DFT results

crystal & symmetry & system & method & remark & result \\
\hline
PtAu$_4$ & I4/m & - & DFT (r2SCAN) & - & rigidity modulus 26.0 GPa; E-modulus 74.3 GPa; Poisson's ratio 0.43; ρ 19.2 g/cc; bulk modulus under hydrostatic loading 175 GPa; universal elastic anisotropy (A$_U$) 0.84 \\
Ca$_2$CrN$_3$ (100) & P-1 & film thickness 4.7 Å & DFT-PBEsol & - & valence band maximum below the vacuum level 2.8 eV \\
BeCd$_3$Se$_4$ & I-42m & - & DFT (r2SCAN) & without LO-TO splitting & ω$_{max}$(Γ) 442 cm-1 \\
wurtz-stannite Ag$_2$MnSnS$_4$ & - & - & hybrid DFT (HSE06) & - & formation enthalpy -0.6 eV per atom \\